- HfZrAl (P63/mmc): HSE06 volume of the unit cell (Z = 2) 121.3 Å³
- Er2Co3Ga9 (Cmcm): PBE volume of the unit cell (Z = 4) 879.8 Å³
- Ba3Lu2O6 (I4/mmm): MS0 volume of the unit cell 397.0 Å³, number of formula units Z 2
- rocksalt quicklime (Fm-3m): LDA volume of the unit cell 104.5 Å³, number of atoms in the cell 8
- Ta2WCo9 (P-3m1): PET-OMat-S (machine-learned potential) volume of the unit cell (12 atoms) 142.5 Å³, volume per atom 11.88 Å³
- Sn3GeO8 (I-42m): PBEsol volume of the unit cell 261.2 Å³, number of atoms in the cell 24
- α-aluminium fluoride (R-3c): PET-OMat-S (machine-learned potential) volume of the unit cell (hexagonal axes) 277.8 Å³, number of atoms in the cell 24
- SrO (Pm-3m): PBEsol volume of the unit cell 29.39 Å³, number of formula units Z 1, volume per atom 14.70 Å³
- CuZr2MoN4 (P1): r2SCAN volume of the unit cell (64 atoms) 787.8 Å³
- Pd6Te (R-3m): r²SCAN+rVV10 volume of the unit cell (hexagonal axes) 329.1 Å³, number of atoms in the cell 21
- La3ScO6 (R3): SevenNet-0 (machine-learned potential) volume of the unit cell (hexagonal axes) 483.2 Å³, number of atoms in the cell 30
- GaAl3N3As (P3m1): PBEsol volume of the unit cell (8 atoms) 104.6 Å³